Calculated properties

* Y₂Ga₇(112̄0) surface (space group P3̄m1, No. 164): r²SCAN workfunction 4.08 eV
* Ti2RuAu (space group P4/mmm), (110) surface, 10.7 Å film: HSE12s+SOC workfunction 4.38 eV
* Ba₆O₅F(001) surface (space group C2/m, No. 12), outermost layer half a plane of Ba, subsurface 3 O: r²SCAN workfunction 2.51 eV
* ErZrSb(101) surface (space group I4/mmm, No. 139), outermost layer Er, subsurface Zr: r²SCAN workfunction 3.43 eV
* CaAs₃(010) surface (space group P1̄, No. 2), outermost layer Ca, subsurface 2 As: r²SCAN workfunction 3.44 eV
* LaRh₄Sn₆(001) surface (space group I4̄2m, No. 121), 14.4 Å thick layer: r2SCAN+SOC workfunction 4.73 eV
* Ba₂YbInSe₅(001) surface (space group Cmc2₁, No. 36), outermost layer Se, subsurface Ba: r2SCAN+rVV10 workfunction 5.27 eV
* Pr₂Pt₂In(201) surface (space group P4/mbm, No. 127): r²SCAN workfunction 3.35 eV
* TmNi2Al3 (space group P6/mmm), (0001) surface, ending in Tm2Al6 over TmNi6Al3: r²SCAN workfunction 4.35 eV
* Ba₄Nb₁₄O₂₃(110) surface (space group Cmmm, No. 65), outermost layer O, subsurface NbO and NbO: r²SCAN workfunction 3.67 eV
* FePd₇(101) surface (space group I4/mmm, No. 139), outermost layer half a plane of Fe, subsurface Pd: r²SCAN workfunction 4.67 eV
* ZnVO₃(100) surface (space group Pnma, No. 62), 5.1 Å thick layer: GGA-PBEsol workfunction 4.23 eV
* Sc3TaN4 (space group P2/c), (121) surface: r²SCAN workfunction 2.11 eV
* MgScZr₂(110) surface (space group Pmm2, No. 25), 7.7 Å thick layer: DFT-LDA workfunction 4.10 eV
* CaLaCuGa(110) surface (space group F4̄3m, No. 216), 5.1 Å thick layer: DFT-LDA workfunction 3.16 eV
* Sc₅HfZn₆(010) surface (space group Cmmm, No. 65), 14.0 Å thick layer: r2SCAN+SOC workfunction 3.89 eV